[DFT (PBEsol)] sudburyite (PdSb), (0001)-plane biaxial strain: +3%, cell clamped out of plane: room-temperature resistivity = 17.5 micro-ohm cm
[DFT (PBEsol)] AlB2-type VB2 [P6/mmm]: mass per unit volume = 5.242 g cm⁻³, average nearest-neighbor distance = 1.907 angstrom, lattice parameter a = 2.981 angstrom, unit cell dimension c = 2.986 angstrom, ⟨d⟩ from the V site to its 12 NNs = 2.279 angstrom [experimental value: density = 5.1 g/cm³ (hexagonal, theoretical density), a = 3, c = 3.06 Å (C32)]
[r2SCAN+rVV10] Tl2PdS2 [Pbam, no. 55]: mass per unit volume = 8.24 g cm⁻³, ΔE vs. competing phases = 13 meV atom⁻¹, atomisation energy per atom = 3.49 eV per atom
[PBE+D3(BJ)] periclase (MgO), +1.5% shear, axes [001] and [110]: direction-averaged hole mass m_h (harmonic mean) = 0.914 m0, energy relative to the unstrained structure = 0.952 meV atom⁻¹, τ = 2.175 GPa